1. ZnS in P63mc: PET-MAD-S 1.6+D3(BJ) (machine-learned potential) cell volume 616.6 Å³, number of formula units Z 16, volume per atom 19.27 Å³
2. tetragonal GaAlSb$_2$ in P$\bar{4}$m2: PBE volume of the conventional unit cell 120.3 Å³, number of formula units Z 1, volume per atom 30.07 Å³